compound	symmetry	theory	remark	result
cubic Mg2SiO4	Fd-3m, no. 227	PET-MAD-S 1.6 (machine-learned potential)	-	unit cell volume 523.8 Å³; number of formula units Z 8; volume per atom 9.354 Å³
trigonal SrCaZn2O2Te2	P3m1, no. 156	r²SCAN	-	unit cell volume 179.6 Å³; number of formula units Z 1
Zr5Ti	P-62m	r²SCAN	-	unit cell volume (6 atoms) 134.7 Å³
Th2O2Te3	P4mm	PBEsol	-	unit cell volume 175.8 Å³; number of formula units Z 1
alpha-SrSiO3	C2/c	PBE0	-	unit cell volume 897.0 Å³; number of formula units Z 12
tetragonal MnIr4CuCd2	P4/mmm, no. 123	PBEsol	doubtful: it relaxed to a cell whose proportions differ from the given one's by over 8%	unit cell volume 117.2 Å³; number of atoms in the cell 8; volume per atom 14.65 Å³
monoclinic La4PdPS2	P2/m, no. 10	BLYP	-	unit cell volume 228.7 Å³; number of formula units Z 1
NaCl-type SrTe	-	PET-MAD-S 1.6 (machine-learned potential)	-	unit cell volume 299.4 Å³; number of formula units Z 4